Simulation summary

| Crystal | Space group | Case | Theory | Result |
|---|---|---|---|---|
| hexagonal GST-225 | P-3m1, #164 | XPS Sb 3d signal, reference: antimony, in space group 166 | DFT (r2SCAN) | VBM-referenced binding energy (BE) 528.78 eV; core-level ΔE_b 0.58 eV; initial-state contribution to the binding energy shift 0.39 eV; core-level shift due to final-state effects 0.19 eV |
| cubic bismuth pyrostannate | - | XPS O 1s signal | hybrid DFT (HSE06) | VBM-referenced binding energy (BE) 526.74 eV |
| Sr6GaN5 | P63/mcm, #193 | XPS N 1s signal, reference: TiN, in space group 225 | DFT (r2SCAN) | VBM-referenced binding energy (BE) 394.64 eV; core-level ΔE_b -2.53 eV; initial-state contribution to the binding energy shift -2.79 eV; core-level shift due to final-state effects 0.26 eV |
| β-vanadia | - | XPS O 1s signal | hybrid DFT (HSE06) | VBM-referenced binding energy (BE) 526.46 eV |
| Ruddlesden-Popper Ba2ZrO4 | I4/mmm, #139 | XPS Ba 3d5/2 signal | hybrid DFT (HSE06) | VBM-referenced binding energy (BE) 773.38 eV |
| InGa3As4 | P-43m | Ga 2p3/2 core level | hybrid DFT (HSE06) | VBM-referenced binding energy (BE) 1113.77 eV |
| CeYAsO2 | I4mm, #107 | XPS O 1s signal, reference: IrO2, in space group 136 | DFT (r2SCAN) | VBM-referenced binding energy (BE) 529.50 eV; core-level ΔE_b -0.50 eV; initial-state contribution to the binding energy shift -1.17 eV; core-level shift due to final-state effects 0.68 eV |
| AgCu2PS4 | Pmn21 | S 2p core level, reference: 2H-TaS2, in space group 194 | DFT (r2SCAN) | VBM-referenced binding energy (BE) 162.47 eV; core-level ΔE_b 1.66 eV; initial-state contribution to the binding energy shift 1.13 eV; core-level shift due to final-state effects 0.53 eV |
| palmierite-type Ba3Nb2O8 | R-3m, #166 | XPS O 1s signal | hybrid DFT (HSE06) | VBM-referenced binding energy (BE) 526.00 eV |
| BaAgAs | P63/mmc, #194 | XPS Ba 3d5/2 signal | hybrid DFT (HSE06) | VBM-referenced binding energy (BE) 776.07 eV |
| BiSc3S6 | P21/m, #11 | XPS Bi 4f7/2 signal | hybrid DFT (HSE06) | VBM-referenced binding energy (BE) 156.16 eV |
| mercury oxide (HgO) | P3221, #154 | XPS Hg 4f7/2 signal | hybrid DFT (HSE06) | VBM-referenced binding energy (BE) 97.25 eV |
| palmierite-type strontium orthovanadate | - | XPS Sr 3d5/2 signal | hybrid DFT (HSE06) | VBM-referenced binding energy (BE) 129.44 eV |
| CuAl3P2Se2 | P-4m2, #115 | XPS Al 2p3/2 signal | hybrid DFT (HSE06) | VBM-referenced binding energy (BE) 73.26 eV |
| bismuth diselenide (BiSe2) | C2/m, #12 | XPS Se 3d signal, reference: 2H-NbSe2, in space group 194 | DFT (r2SCAN) | VBM-referenced binding energy (BE) 53.56 eV; core-level ΔE_b 0.46 eV; initial-state contribution to the binding energy shift 0.31 eV; core-level shift due to final-state effects 0.14 eV |
| rhombohedral yttrium oxyfluoride | - | XPS Y 3d signal, reference: yttrium, in space group 194 | DFT (r2SCAN) | VBM-referenced binding energy (BE) 155.12 eV; core-level ΔE_b -0.68 eV; initial-state contribution to the binding energy shift -3.33 eV; core-level shift due to final-state effects 2.65 eV |
| corundum-type Mg4Nb2O9 | - | XPS Mg 2p3/2 signal | hybrid DFT (HSE06) | VBM-referenced binding energy (BE) 46.67 eV |
| HgCd7Te8 | F-43m, #216 | XPS Cd 3d signal, reference: cadmium, in space group 194 | DFT (r2SCAN) | VBM-referenced binding energy (BE) 404.66 eV; core-level ΔE_b -0.54 eV; initial-state contribution to the binding energy shift -1.32 eV; core-level shift due to final-state effects 0.78 eV |
| α-zinc orthovanadate | - | XPS Zn 2p3/2 signal | hybrid DFT (HSE06) | VBM-referenced binding energy (BE) 1016.12 eV |
| CuAlTe2 | I-42d | Te 3d core level, reference: NiTe2, in space group 164 | DFT (r2SCAN) | VBM-referenced binding energy (BE) 572.98 eV; core-level ΔE_b 0.36 eV; initial-state contribution to the binding energy shift -0.69 eV; core-level shift due to final-state effects 1.05 eV |
| BiMnVO5 | P-1, #2 | XPS O 1s signal, reference: IrO2, in space group 136 | DFT (r2SCAN) | VBM-referenced binding energy (BE) 529.59 eV; core-level ΔE_b -0.41 eV; initial-state contribution to the binding energy shift -1.40 eV; core-level shift due to final-state effects 1.00 eV |
| orthorhombic inverse perovskite Ca3GeO | Pnma, #62 | XPS Ca 2p signal, reference: calcium, in space group 225 | DFT (r2SCAN) | VBM-referenced binding energy (BE) 345.90 eV; core-level ΔE_b -0.30 eV; initial-state contribution to the binding energy shift -1.14 eV; core-level shift due to final-state effects 0.84 eV |
| Sr3ZnIrO6 | C2/c, #15 | XPS Zn 2p3/2 signal | hybrid DFT (HSE06) | VBM-referenced binding energy (BE) 1018.00 eV |
| Gd4Zr3O12 | P-1 | Zr 3d5/2 core level | hybrid DFT (HSE06) | VBM-referenced binding energy (BE) 177.77 eV |
| pyrochlore Lu2Ti2O7 | Fd-3m | O 1s core level, reference: IrO2, in space group 136 | DFT (r2SCAN) | VBM-referenced binding energy (BE) 527.86 eV; core-level ΔE_b -2.14 eV; initial-state contribution to the binding energy shift -3.43 eV; core-level shift due to final-state effects 1.29 eV |
| orthorhombic aluminum molybdate | - | XPS Mo 3d5/2 signal | hybrid DFT (HSE06) | VBM-referenced binding energy (BE) 228.63 eV |
| luzonite Ga3AlAs4 | P-43m | As 3d core level, reference: arsenic, in space group 166 | DFT (r2SCAN) | VBM-referenced binding energy (BE) 40.30 eV; core-level ΔE_b -1.40 eV; initial-state contribution to the binding energy shift -1.75 eV; core-level shift due to final-state effects 0.34 eV |
| A-gadolinium(III) oxide | - | XPS O 1s signal, reference: IrO2, in space group 136 | DFT (r2SCAN) | VBM-referenced binding energy (BE) 527.54 eV; core-level ΔE_b -2.46 eV; initial-state contribution to the binding energy shift -3.80 eV; core-level shift due to final-state effects 1.34 eV |
| orthorhombic barium metaniobate | C2221, #20 | XPS O 1s signal, reference: IrO2, in space group 136 | DFT (r2SCAN) | VBM-referenced binding energy (BE) 527.59 eV; core-level ΔE_b -2.41 eV; initial-state contribution to the binding energy shift -3.60 eV; core-level shift due to final-state effects 1.19 eV |
| Li2TaNbO6 | R3 | O 1s core level, reference: IrO2, in space group 136 | DFT (r2SCAN) | VBM-referenced binding energy (BE) 527.60 eV; core-level ΔE_b -2.40 eV; initial-state contribution to the binding energy shift -3.84 eV; core-level shift due to final-state effects 1.44 eV |
| In2AsP | I-42d, #122 | XPS As 3d5/2 signal | hybrid DFT (HSE06) | VBM-referenced binding energy (BE) 39.68 eV |